1. AlInZn2La4 [#166]: r²SCAN wavelength (dip in reflectance) 670 nm, reflectance (dip in reflectance) 58 %
2. Fe4VTi5 [#123]: r²SCAN bulk modulus 177 GPa
3. MoTiN2 [#25]: HSE density of states within about 0.2 eV of the Fermi level 0.021 states/eV per atom
4. Ca3Si2As4 [#15]: r2SCAN shifted to the HSE06 gap calculated onset above band gap 0.48 eV, onset of direct absorption at 10 per μm 2.35 eV, direct absorption at 589 nm 4.3 per μm, efficiency of an ideal solar cell 0.5 μm thick by direct absorption 17.5 %
5. Cu3ScGe2 [#12]: r²SCAN states at the Fermi level 0.28 per eV per atom
6. Al3Fe8 [#166]: r²SCAN log moment slope with log volume 0.91, hydrostatic bulk modulus 140 GPa
7. TcWTa2Y12O28 [#3]: r²SCAN net magnetic moment 0.00 μB per atom
8. Ag2BeSiS4 [I-4], (112) surface: HSE06, as a correction to r2SCAN+rVV10 (remark: from the mean of two faces 0.5 eV apart; a learned potential puts a cut that couldn't be used 0.10 J/m² lower) surface ionisation energy by HSE06 at the most stable face 6.82 eV, surface electron affinity by HSE06 3.39 eV